First-principles data

crystal	space group	functional	remark	result
Pr2NiSiO6	R-3, no. 148	DFT (r2SCAN)	-	unit cell volume (hexagonal axes) 327.6 Å³; number of atoms in the cell 30; volume per atom 10.92 Å³
Y8Si5As	I-4, no. 82	DFT (r2SCAN)	-	unit cell volume 676.2 Å³; number of formula units Z 2; volume per atom 24.15 Å³
rock salt PbTe	-	hybrid DFT (HSE06)	-	unit cell volume 276.9 Å³; number of formula units Z 4
Hg3Zn5S8	P3m1	DFT-PBE	-	unit cell volume (16 atoms) 360.9 Å³
YAlI	C2/m, no. 12	rev-vdW-DF2	-	unit cell volume 355.1 Å³; number of atoms in the cell 12
Li2CdCl4	Fd-3m, no. 227	SevenNet-l3i5 (machine-learned potential)	-	unit cell volume 1262 Å³; number of formula units Z 8
Li2TeCl6	P-31m	SevenNet-0+D3(BJ) (machine-learned potential)	-	unit cell volume (9 atoms) 206.8 Å³
ZnSnO3	R-3c	DFT-PBEsol	-	unit cell volume (hexagonal axes, Z = 6) 342.2 Å³
BaSrHf2O6	R3, no. 146	PET-OMAD-S (machine-learned potential)	-	unit cell volume (hexagonal axes) 453.4 Å³; number of formula units Z 3; volume per atom 15.11 Å³
BaSrMg4Bi4	P-3m1	PET-MAD-S 1.6 (machine-learned potential)	-	unit cell volume (10 atoms) 334.9 Å³
Sn3Pb3Si2	P3m1, no. 156	hybrid DFT (HSE06)	-	unit cell volume 264.2 Å³; number of formula units Z 1
SrAu2Al2	I4/mmm	DFT (r2SCAN)	-	unit cell volume (10 atoms) 217.2 Å³
CoNi2B	P1, no. 1	PET-OMat-S (machine-learned potential)	-	unit cell volume (Z = 4) 148.0 Å³; volume per atom 9.250 Å³
Sr2PdPtAs2	Pc	hybrid DFT (HSE06)	-	unit cell volume 279.1 Å³; number of atoms in the cell 12
TaNb3C4	C2/m	DFT (r2SCAN)	-	unit cell volume (16 atoms) 179.6 Å³
Mg2BeTeSe2	P3m1, no. 156	r2SCAN+rVV10	-	unit cell volume 149.7 Å³; number of atoms in the cell 6
C10H6Al2F4N4	C2/m, no. 12	r2SCAN+D3(BJ)	-	unit cell volume (52 atoms) 603.8 Å³; volume per atom 11.61 Å³
Dy2O2(SO4)	C2/c, no. 15	DFT (r2SCAN)	-	unit cell volume 420.5 Å³; number of atoms in the cell 36; volume per atom 11.68 Å³
Zr2CN	I4_1/amd, no. 141	hybrid DFT (HSE06)	-	unit cell volume 198.2 Å³; number of atoms in the cell 16
BaPdO3	P6_3mc, no. 186	DFT-PBEsol	-	unit cell volume 148.1 Å³; number of atoms in the cell 10
Hf2VRu	P4/mmm, no. 123	rSCAN	not the ground state	unit cell volume (Z = 1) 70.24 Å³; volume per atom 17.56 Å³
LiZn	Fd-3m, no. 227	DFT (LDA)	-	unit cell volume (Z = 8) 210.5 Å³; volume per atom 13.16 Å³
CaCo3(CO3)4	P1	r2SCAN+U	-	unit cell volume (20 atoms) 206.2 Å³
Ti2SiGeO8	I-4m2, no. 119	hybrid DFT (HSE06)	-	unit cell volume 239.6 Å³; number of formula units Z 2